Calculated properties

borazine (BNH2), at 2 gigapascals by HSE06+D3(BJ) → calculated band gap E_g 6.02 eV
Cu2AgAu2Pd2 (space group C2/m), (001) surface, 11.8-Å-thick slab by r2SCAN meta-GGA → calculated band gap E_g 0.00 eV
SrMg3SiN4 (space group I41/a) by optB86b-vdW → calculated band gap E_g 2.59 eV; vs experiment: optical gap 3.9 eV (tetragonal, UCr4C4-type)
WMgN2 (space group P-6m2), start: r²SCAN by GW (G₀W₀@r²SCAN) → calculated band gap E_g 1.32 eV